Simulation summary

formula & space group & functional & result \\
\hline
BeNaAs & P-6m2, no. 187 & DFT-r2SCAN & unit cell volume 56.88 Å³; number of atoms in the cell 3; volume per atom 18.96 Å³ \\
Al2InP2As & I-4m2, no. 119 & DFT-PBEsol & cell volume (Z = 2) 273.7 Å³ \\
TmCu2In & Fm-3m & DFT-r2SCAN & unit cell volume (16 atoms) 276.5 Å³ \\
RbAgO2 & C2/c & DFT-HSE06 & volume of the unit cell 356.8 Å³; number of atoms in the cell 16 \\